Computed values

Si4Ge3Sn [Cm] by PET-MAD-S 1.6 (machine-learned potential) → unit cell volume 364.2 Å³, number of formula units Z 2